Calculated properties

formula, symmetry, method, result
Co2VGe, Fm-3m, r²SCAN, volume of the unit cell 187.5 Å³; number of atoms in the cell 16
TaNbC, No. 156, PBEsol, volume of the unit cell 41.09 Å³; number of atoms in the cell 3; volume per atom 13.70 Å³
HgSiF₆ (mercuric silicofluoride), No. 148, r2SCAN+rVV10, "volume of the unit cell (hexagonal axes, 24 atoms) 287.5 Å³"
Zr2Si2TeS, P4mm, PBEsol, volume of the unit cell 113.8 Å³; number of formula units Z 1; volume per atom 18.96 Å³
NiCo₆Al, No. 123, MACE-MPA-0 (machine-learned potential), volume of the unit cell (8 atoms) 89.23 Å³
Nb₃Mo₅, No. 5, PBEsol, volume of the unit cell 256.9 Å³; number of formula units Z 2; volume per atom 16.06 Å³
SiS2, P6322, r²SCAN, volume of the unit cell (12 atoms) 337.7 Å³
RuPt₅, No. 12, LDA, volume of the unit cell (12 atoms) 174.0 Å³
Na8Ni3Ga4, P4/nmm, r2SCAN+rVV10, volume of the unit cell 772.5 Å³; number of formula units Z 2
Sc₅SbSe₄, No. 71, r2SCAN+rVV10, volume of the unit cell (20 atoms) 423.2 Å³
tetragonal perovskite lead(II) titanate, -, PBE, volume of the unit cell (Z = 1) 70.00 Å³; volume per atom 14.00 Å³
Co₄Al₂O₉, No. 165, r²SCAN, volume of the unit cell 254.4 Å³; number of atoms in the cell 30
L12 AuNi₃, -, MACE-MPA-0 (machine-learned potential), volume of the unit cell 50.70 Å³; number of atoms in the cell 4
CsNaMg₂Sb₂, No. 99, PET-MAD-S 1.6 (machine-learned potential), volume of the unit cell 203.8 Å³; number of atoms in the cell 6
CmIO₅, No. 15, r²SCAN, volume of the unit cell (28 atoms) 408.0 Å³
AgMg₈Al₁₅O₃₂, No. 166, r²SCAN, "volume of the unit cell (hexagonal axes, Z = 3) 1614 Å³"
RbCuS, No. 63, PBE, volume of the unit cell (Z = 4) 422.8 Å³
YLu3Zr2P6, Amm2, HSE06, volume of the unit cell (Z = 2) 485.2 Å³; volume per atom 20.22 Å³
NaAlSi, P4/nmm, PBE+D3(BJ), volume of the unit cell 119.6 Å³; number of atoms in the cell 6; volume per atom 19.94 Å³
CsSrRu₄As₄, No. 123, r²SCAN, volume of the unit cell (10 atoms) 222.4 Å³
HfPt₆Ga, No. 123, r²SCAN, volume of the unit cell (Z = 1) 124.2 Å³
BaMg₂FeH₈, No. 164, r²SCAN, volume of the unit cell 123.0 Å³; number of formula units Z 1
Ca2Al2O5, Ima2, SevenNet-l3i5 (machine-learned potential), volume of the unit cell (36 atoms) 418.6 Å³
Mo₂Si, No. 140, HSE06, volume of the unit cell (Z = 4) 170.8 Å³